Calculated properties

| formula | space group | functional | remark | result |
|---|---|---|---|---|
| cubic PtPdCr₆N₂ | Fm3̄m | HSE12s | - | conventional cell volume (40 atoms) 442.1 Å³; volume per atom 11.05 Å³ |
| monoclinic La₂C₂N₄IBr | Pm | r2SCAN meta-GGA | - | unit cell volume 179.4 Å³; number of formula units Z 1; volume per atom 17.94 Å³ |
| AuCu3-type Sn₃U | - | rVV10 | not the ground state; doubtful | volume of the unit cell 103.5 Å³; number of atoms in the cell 4 |
| tetragonal YBa₃ | P4/mmm | WC | doubtful: it relaxed to a cell whose proportions differ from the given one's by over 8% | unit cell volume (4 atoms) 180.4 Å³; volume per atom 45.10 Å³ |
| Ru2O5 | C2/c | r2SCAN+rVV10 | - | cell volume V 292.6 Å³; number of formula units Z 4 |
| Ga2Al3N5 | R3m | PET-OMAD-S (machine-learned potential) | - | unit cell volume (hexagonal axes, 30 atoms) 325.5 Å³; volume per atom 10.85 Å³ |
| Ni3Ga2Ge | Imma | r2SCAN meta-GGA | - | cell volume V (Z = 4) 331.9 Å³; volume per atom 13.83 Å³ |
| cadmium gallate spinel | - | HSE06 hybrid DFT | - | volume of the unit cell 638.4 Å³; number of formula units Z 8 |
| cubic CoMn₃Si | P2₁3 | PET-OMat-S (machine-learned potential) | - | unit cell volume (Z = 4) 231.1 Å³ |
| MoCo2Al3 | P4/mmm | PET-OMAD-S (machine-learned potential) | - | volume of the unit cell 74.68 Å³; number of atoms in the cell 6 |
| Nb3Au2 | I4/mmm | PET-MAD-S 1.6 (machine-learned potential) | - | conventional cell volume (Z = 2) 177.9 Å³; volume per atom 17.79 Å³ |
| RbPBr6 | C2/m | r2SCAN meta-GGA | - | unit cell volume (Z = 2) 555.9 Å³; volume per atom 34.74 Å³ |
| rhombohedral Ni₄PdCu₃ | R3̄m | EAM (force field) | - | conventional cell volume (hexagonal axes, 24 atoms) 282.5 Å³ |
| cubic Be₄Te₃Se | P4̄3m | DFT (PBEsol) | - | conventional cell volume (8 atoms) 166.0 Å³ |
| Ti2VMoC4 | P2/m | r2SCAN meta-GGA | - | conventional cell volume 78.68 Å³; number of formula units Z 1 |
| CaCo2P2 | I4/mmm | BEEF-vdW | - | volume of the unit cell (10 atoms) 142.2 Å³ |
| SrCaLa2Au | P4/mmm | DFT (PBEsol) | - | unit cell volume 198.4 Å³; number of formula units Z 1 |
| tetragonal CuPd₅V₂ | P4/mmm | r2SCAN meta-GGA | - | volume of the conventional unit cell 113.9 Å³; number of atoms in the cell 8; volume per atom 14.24 Å³ |
| rhombohedral GaIn₃AsSb₃ | R3m | HISS | - | unit cell volume (hexagonal axes) 747.9 Å³; number of atoms in the cell 24 |
| cubic BiCsO₃ | Pm3̄m | PW91 | - | cell volume 86.35 Å³; number of formula units Z 1; volume per atom 17.27 Å³ |
| hexagonal AuRb₅Se₃ | P6̄2m | DFT (PBE) | - | unit cell volume (Z = 1) 384.8 Å³ |
| trigonal WNbS₂Se₂ | P3m1 | GFN1-xTB (tight binding) | - | conventional cell volume 103.9 Å³; number of formula units Z 1; volume per atom 17.32 Å³ |
| Fe3CoAl4 | P4/mmm | r2SCAN meta-GGA | - | cell volume (8 atoms) 97.84 Å³ |
| hexagonal Al₆In₂Mn | P6̄2c | DFT (PBEsol) | - | unit-cell volume (Z = 2) 316.0 Å³ |
| tetragonal ZnBeSe₂ | P4̄m2 | r2SCAN meta-GGA | - | volume of the unit cell (4 atoms) 79.58 Å³ |
| tetragonal GaBa₂O₃Br | P4/nmm | MS1 | - | volume of the unit cell (Z = 2) 274.4 Å³; volume per atom 19.60 Å³ |
| monoclinic PtSnZrS₆ | Cm | HSE06+D3(BJ) | - | unit-cell volume (18 atoms) 361.6 Å³; volume per atom 20.09 Å³ |
| hexagonal Ga₂Ir₃Y | P6/mmm | r2SCAN meta-GGA | - | unit cell volume (Z = 1) 102.2 Å³; volume per atom 17.03 Å³ |
| trigonal Cu₃LuP₂ | P3̄m1 | r2SCAN meta-GGA | - | volume of the unit cell 86.60 Å³; number of atoms in the cell 6 |
| cubic TiGe | Fm3̄m | MACE-MPA-0 (machine-learned potential) | - | volume of the unit cell 135.8 Å³; number of formula units Z 4 |
| K2AuBi | Cmcm | r2SCAN meta-GGA | - | unit cell volume 567.7 Å³; number of formula units Z 4; volume per atom 35.48 Å³ |
| monoclinic InPd₃Si₄ | C2/m | r2SCAN meta-GGA | - | conventional cell volume 2792 Å³; number of formula units Z 20 |